DFT results

r2SCAN run on cubic H12 La4 Rh1 (Im-3m) finished: enthalpy of formation = -0.52 eV atom⁻¹
SevenNet-l3i5 (machine-learned potential) run on monoclinic Cr1 Mn6 Mo2 Si3 (C2/m) finished: enthalpy of formation = -0.27 eV atom⁻¹